Compound	Space group	System	Theory	Remark	Result
inverse spinel O4SnZn2	P4122	Zn-on-Sn antisite defect	HSE	-	ZPL energy for electron capture by the -1 charge state 1.83 eV; Franck-Condon shift dFC for capture of an electron by a center of charge -1 0.71 eV; mean phonon energy ħω for electron capture at q = -1 55 meV; Huang–Rhys factor (lower bound) for electron capture in the -1 charge state 13.0; classical nonradiative multiphonon (NMP) barrier for electron capture in charge state -1 0.44 eV; emission peak energy for radiative electron capture in charge state -1 1.12 eV
Mg3Te4Zn	P-43m	F at the Te position	r2SCAN+rVV10 with HSE06 band edges	-	no-phonon line energy for hole trapping by the defect in charge state -1 1.65 eV; dFC (hole capture, initial charge state -1) 0.76 eV; average phonon energy for hole capture in charge state -1 19 meV; Huang–Rhys factor (lower bound) for hole capture in the -1 charge state 39.3; classical nonradiative hole-trapping barrier (defect charge -1 before capture) 0.26 eV; emission peak energy for radiative hole capture in charge state -1 0.89 eV
FLuO3Se	P21/m	F-on-O antisite defect, 2e site (0.08, 0.25, 0.47)	r2SCAN with HSE06 band edges	-	ZPL energy for electron capture by the +1 charge state 3.17 eV; Franck-Condon shift dFC for capture of an electron by a center of charge +1 2.12 eV; mean phonon energy ħω for electron capture at q = +1 59 meV; Huang–Rhys factor (lower bound) for electron capture in the +1 charge state 36.1; classical nonradiative multiphonon (NMP) barrier for electron capture in charge state +1 0.13 eV; emission peak energy for radiative electron capture in charge state +1 1.05 eV
AlInN2	Pna21	Mg at the Al position	r2SCAN with HSE06 band edges	further charges may be stable	ZPL energy for electron capture by the 0 charge state 2.06 eV